Calculated properties

formula, space group, system, functional, remark, result, observed
Ag5IF4, C2/m, -, r²SCAN, -, energy separation ΔE to the next valence band 0.09 eV, -
MnCr2Se2S2, F-43m, -, r²SCAN, -, G 33.1 GPa; Young's modulus of elasticity 87.1 GPa; Poisson ratio (ν) 0.32; density ρ 4.53 g/cm3; bulk modulus 79.1 GPa; elastic anisotropy index Aᵁ 0.26, -
ZnSiSb2, Pna21, -, PET-MAD-S 1.6 (machine-learned potential), -, frequency of the lowest Γ-point optical mode (negative values denote imaginary frequencies) 48.31 cm-1, -
K2TlCeCl6, P21/c, -, r2SCAN+U, -, ΔE_hull 34 meV per atom; density ρ 3.20 g/cm3, -
Fe5Pd2Pt5, C2/m, -, HSE, -, computed E_gap 0.0 eV, -
AgPtIrO6, P-31c, at 600 K, r²SCAN, -, frequency ω at which the normalized cumulative κL reaches 50% 62 cm-1; frequency ω at which the normalized cumulative κL reaches 90% 144 cm-1, -
ordered Mg0.5Zn0.5Se, Pna21, "Ni incorporated on the Mg sublattice (Ni(Mg)), in the growth limit that most favours this defect", r2SCAN+rVV10 with HSE06 band edges, further charges may be stable, "E_f(q = +2, EF = E_VBM) 0.92 eV; E_f(q = +1, EF = E_VBM) 0.17 eV; E_f(q = 0, EF = E_VBM) 0.64 eV; E_f(q = -1, EF = E_VBM) 2.88 eV; E_f(q = -2, EF = E_VBM) 6.64 eV", -
Cs2Pt3NpS6, Fmmm, -, HSE, -, computed E_gap 2.0 eV, -
skutterudite Sn3Ir2Se3, R-3, -, r²SCAN, -, ΔHf -0.5 eV atom⁻¹, -
15R-ZnS, R3m, "(01-12) surface, ending in half a plane of S over Zn, S and Zn, from the bulk band edges", r²SCAN, -, CBM depth below vacuum 3.7 eV, ZnS (phase not stated): surface electron affinity = 3.9 eV (300 K)
BaCu2ZrS4, I222, -, r²SCAN, signs depend on the cell's orientation, nonlinear optical coefficient d14 -16.7 pm/V, -
GaN (gallium(III) nitride), -, Li incorporated on the Ga sublattice complexed with Mn incorporated on the Ga sublattice (Li(Ga)–Mn(Ga)), HSE, -, "pairing energy (p-type limit, EF = Ev, > 0 is attractive) 0.76 eV; pairing energy (EF = Ev + Eg/2, > 0 is attractive) 0.61 eV; pairing energy (n-type limit, EF = Ec, > 0 is attractive) -0.95 eV; pairing energy (neutral pair from neutral constituents, > 0 is attractive) 1.69 eV", -
Cs2NaMn(CN)6, P21/c, -, r²SCAN, -, "5p orbital population per Cs atom (occupied states) 6.0; cesium 5p band centre (filled states only, valence band top at zero) -7.84 eV; 3d orbital population per Mn atom (occupied states) 5.5; manganese 3d band centre (filled states only, valence band top at zero) -3.11 eV; 2p orbital population per C atom (occupied states) 2.5; carbon 2p band centre (filled states only, valence band top at zero) -4.20 eV", -
MgHg4Te5, P3m1, -, r2SCAN+rVV10, -, DOS at EF with SOC 0.00 per eV per atom, -
ordered Cd0.5Zn0.5O, Pmn21, valence-band holes, r2SCAN + SOC, "The undoped crystal's own electrons and holes change the coefficient by 10 μV/K or more up to 10¹⁹ per cm³ at 600 K and up to 10²⁰ at 900 K, and the second set's often at heavier doping and lower temperature too. Those values, of which some even have their sign reversed, hang on the gap, and on giving electrons and holes the same relaxation time. r2SCAN usually makes a gap too narrow. HSE06 gives these bands a gap of 1.47 eV", max. power factor/τ (T = 300 K) 17 ×10¹⁰ W/(m K² s); max. power factor/τ (T = 600 K) 44 ×10¹⁰ W/(m K² s); max. power factor/τ (T = 900 K) 66 ×10¹⁰ W/(m K² s), -
AgGaTeS, Cc, Bi incorporated on the Te sublattice (Bi(Te)), "the study of a defect (r2SCAN+rVV10, along one configuration coordinate)", -, FWHM of the defect emission band at 300 K 0.22 eV; Huang-Rhys factor of the defect 6.9, -
Ca2NI, P63/mmc, "(0001) surface, ending in half a plane of I over Ca, from the bulk band edges", r²SCAN, -, E_vac − E_VBM 5.8 eV, -
ZrVO4, I41/a, (112) slab, r²SCAN, -, surface energy 1.1 J m⁻², -
W(110) (Im-3m) grown on LiTa3O8(110) (C2/c), -, -, r2SCAN+rVV10, this method failed a lab check: work of separation, work of separation W_sep 1.71 J m⁻², -
SrCa2LaTe4, P2/m, -, r2SCAN+rVV10, "metallic, and in good metals electrons carry most of the heat", B/G ratio 1.69; longitudinal sound velocity 3.96 km/s; speed of sound (transverse waves) 2.28 km/s; Debye sound velocity vD 2.53 km/s; θ_Debye 234 K; minimum lattice thermal conductivity κ_min 0.46 W/(m K), -
InH3Br6, R-3, -, r2SCAN+rVV10, -, ΔHf -0.5 eV atom⁻¹, -
Cd(0001) on PdCoO2(01−12) (delafossite structure), -, -, r2SCAN+rVV10, this method failed its lab check, work of separation W_sep 1.35 J m⁻²; metal–substrate work of adhesion Wa (not exceeding 2σ_metal) 0.92 J m⁻²; equilibrium contact angle 0 degrees, -
ZnS(110) (F-43m)/AlP(110) (F-43m) heterostructure, -, -, r2SCAN+rVV10 with dielectric-dependent hybrid r2SCAN band edges, -, valence-band offset (ZnS minus AlP) -0.82 eV, -
CuAs2PtO6, R3, -, MACE-MPA-0 (machine-learned potential), without LO-TO splitting, top zone-centre optical mode 659 cm-1, -